DFT results

r²SCAN with spin–orbit coupling run on BaMg(SeO4)2 in R-3, n-type conduction finished: thermopower at 600 K for a doping level of 1e+18 cm⁻³ = -509 uV/K, thermopower at 600 K for a doping level of 1e+19 cm⁻³ = -313 uV/K, thermopower at 600 K for a doping level of 1e+20 cm⁻³ = -136 uV/K
r²SCAN+rVV10 run on Cs3Pu2HfTe6 in C2/m finished: mean Cs Bader volume = 40.0 Å3, mean Pu Bader volume = 24.4 Å3, mean Hf Bader volume = 15.8 Å3, mean Te Bader volume = 47.1 Å3
DFT-r2SCAN run on YZr3Al8 in R3m finished: Y 4d orbital occupancy per atom = 2.3, centre of gravity of the occupied Y 4d states with respect to the Fermi energy = -2.08 eV, Zr 4d orbital occupancy per atom = 3.2, centre of gravity of the occupied Zr 4d states with respect to the Fermi energy = -1.74 eV, Al 3p orbital occupancy per atom = 2.3, centre of gravity of the occupied Al 3p states with respect to the Fermi energy = -3.62 eV
DFT-r2SCAN run on LaGdCu2O2Te2 in P4mm finished: distance to the convex hull = 29 meV/atom, cohesive energy (E_coh) = 5.27 eV per atom, mass density = 7.48 g cm⁻³, DFT+SOC formation energy = -2.022 eV per atom